| crystal | symmetry | system | theory | remark | result |
|---|---|---|---|---|---|
| Ag3TaSe4 | P-43m | - | HSE06 | - | theoretical least direct gap 2.92 eV |
| Pm-3m SrZrO3(100) on C2/m Ga2O3(100) | - | - | r²SCAN+rVV10 with HSE06 band edges | - | valence offset (film less substrate) 0.463 eV; conduction offset (film less substrate) 1.14 eV |
| monolayer GeSe supported on Pt (100) | - | - | r²SCAN+rVV10 | the sheet didn't stay whole | unrelaxed work of separation 2.69 J/m²; work function of the contact 5.83 eV; change of vacuum level on adding the sheet -1.58 eV |
| Ti₃Pb₂O₈ | No. 12 | native Ti interstitial | r²SCAN+rVV10 with HSE06 band edges | further charges may be stable | emission width at 300 K (hole capture at charge +3) 0.54 eV |
| La5Ir2AuIn2 | P4/mbm | - | r2SCAN | - | interband ε2 (0.5 eV) 91; interband ε2 (0.75 eV) 51; interband ε2 (1 eV) 40; interband ε2 (1.25 eV) 28; interband ε2 (1.5 eV) 26; interband ε2 (2 eV) 16 |
| hexagonal GaInO₃ | No. 194 | - | the study of doping limits (r²SCAN, against HSE06's band edges) | - | n-type doping limit below the conduction-band bottom -1.60 eV; p-type doping limit above the valence-band top 1.22 eV; lower doping limit -1.60 eV |
| Cu2HgSnSeS3 | Cm | Cu vacancy, in the growth that favours it most | r²SCAN with HSE06 band edges | - | formation energy with Fermi level in mid gap 0.55 eV |
| MgRh2Sn | P4/mmm | - | r2SCAN | - | electrons per atom (filled shells, Rh 4d) 8.7; band centre from the Fermi level (filled shells, Rh 4d) -2.58 eV; electrons per atom (filled shells, Sn 5s) 1.3; band centre from the Fermi level (filled shells, Sn 5s) -8.79 eV; electrons per atom (filled shells, Sn 5p) 2.8; band centre from the Fermi level (filled shells, Sn 5p) -4.28 eV |
| Al₃RuSc₂ | No. 194 | - | PBEsol | - | net magnetic moment 0.00 μB/atom |
| C4H11AuBIN2 | P-1 | - | r²SCAN+rVV10 | - | electrons per atom (filled shells, B 2p) 2.1; band centre from the valence band top (filled shells, B 2p) -4.86 eV; electrons per atom (filled shells, C 2p) 2.9; band centre from the valence band top (filled shells, C 2p) -6.19 eV; electrons per atom (filled shells, I 5p) 5.5; band centre from the valence band top (filled shells, I 5p) -1.78 eV |
| P4₂/mnm TiO₂ (110) with a Ccce AuSn₄ (001) overlayer | - | - | r²SCAN+rVV10 | - | shortest distance across 2.18 Å; interface dipole -0.84 eV |
| Fe₃Pt₂Co₃ | No. 166 | - | r2SCAN | - | lattice constant a 4.162 Å; lattice constant c 20.42 Å; density 11.95 g/cm³; mean distance to the nearest neighbour 2.530 Å |